{"formula": "Cs3Bi2Cl9 (cesium nonachlorodibismuthate)", "sg": "P-3m1, no. 164", "xc": "HSE06 hybrid DFT", "high-frequency relative permittivity": 3.25, "optical refractive index": 1.80, "birefringence Δn": 0.002, "sub-gap reflectivity R": 0.082, "electronic dipole polarizability [Å³ per formula unit]": 47.3}
{"formula": "double perovskite La2ZnMnO6", "xc": "HSE06 hybrid DFT", "high-frequency relative permittivity": 5.28, "optical refractive index": 2.30, "birefringence Δn": 0.028, "sub-gap reflectivity R": 0.155, "electronic dipole polarizability [Å³ per formula unit]": 16.7}
{"formula": "YZnAsO", "sg": "P4/nmm", "xc": "HSE06 hybrid DFT", "high-frequency relative permittivity": 8.50, "optical refractive index": 2.92, "birefringence Δn": 0.440, "sub-gap reflectivity R": 0.239, "electronic dipole polarizability [Å³ per formula unit]": 11.7}
{"formula": "barium strontium zirconium oxide (BaSr3Zr4O12)", "sg": "Pm, no. 6", "xc": "r2SCAN meta-GGA", "high-frequency relative permittivity": 4.31, "ionic contribution to the dielectric constant": 35.3, "optical refractive index": 2.08, "birefringence Δn": 0.010, "sub-gap reflectivity R": 0.122, "electronic dipole polarizability [Å³ per formula unit]": 35.4}
{"formula": "Li2Ba3V2O7Cl4", "sg": "C2/m", "xc": "HSE06 hybrid DFT", "high-frequency relative permittivity": 3.13, "optical refractive index": 1.77, "birefringence Δn": 0.041, "sub-gap reflectivity R": 0.077, "electronic dipole polarizability [Å³ per formula unit]": 33.2}
{"formula": "mercury phosphide (HgP2)", "sg": "P-3m1, no. 164", "xc": "HSE06 hybrid DFT", "high-frequency relative permittivity": 19.6, "optical refractive index": 4.43, "birefringence Δn": 1.315, "sub-gap reflectivity R": 0.399, "electronic dipole polarizability [Å³ per formula unit]": 14.1}
{"formula": "SrCa2SbN", "sg": "P4/mmm, no. 123", "xc": "r2SCAN meta-GGA", "high-frequency relative permittivity": 8.69, "ionic contribution to the dielectric constant": 18.7, "optical refractive index": 2.95, "birefringence Δn": 0.124, "sub-gap reflectivity R": 0.243, "electronic dipole polarizability [Å³ per formula unit]": 21.1}
{"formula": "zinc manganese iridium oxide (ZnMnIrO6)", "sg": "P-31c, no. 163", "xc": "HSE06 hybrid DFT", "high-frequency relative permittivity": 9.11, "optical refractive index": 3.02, "birefringence Δn": 0.823, "sub-gap reflectivity R": 0.252, "electronic dipole polarizability [Å³ per formula unit]": 16.3}